DFT results

At the PBEsol level, tetragonal MnCoZn4 [P4/mmm, #123] (-3% uniaxial strain along [100], other dimensions held) shows a density of states within about 0.2 eV of the Fermi level of 0.561 states/eV per atom, a largest spin moment on one atom of 2.558 μB, an energy relative to the unstrained cell of 7.458 meV/atom and a uniaxial stress, positive in tension of -6.689 GPa.
According to PBEsol, chalcopyrite CuAlSe2 has an electron effective mass of 0.11 m_e.
At the HSE06 level, tetragonal YHf4Ru5(101) surface [P4/mmm, #123] (12.7 Å film) shows a work function of 3.43 eV.
At the HSE06 level, wolframite-type ScTaO4 [P2/c] shows a calculated band gap of 5.83 eV.
According to r2SCAN+U, rhombohedral CoSn(BO3)2 [R-3, #148] has a rms displacement at 298 K (Co, c) of 0.072 Å, a rms displacement at 298 K (Co, perpendicular to c) of 0.064 Å, a rms displacement at 298 K (Sn, c) of 0.060 Å, a rms displacement at 298 K (Sn, perpendicular to c) of 0.055 Å, a rms displacement at 298 K (B, c) of 0.074 Å and a rms displacement at 298 K (B, perpendicular to c) of 0.062 Å.
According to HSE06, tetragonal Cs2MoOBr5 [I4mm, #107] has a lowest optical phonon at the zone centre (negative if imaginary) of 11.58 cm⁻¹.
At the r2SCAN+rVV10 level, monoclinic Mn2Pd3Ag4Au2 [C2/m, #12] (spins ferromagnetic) shows a calculated band gap of 0.00 eV.
According to r2SCAN+rVV10, BaPtTe [P63/mmc] (remark: without LO-TO splitting) has a highest zone-center phonon of 135 cm-1.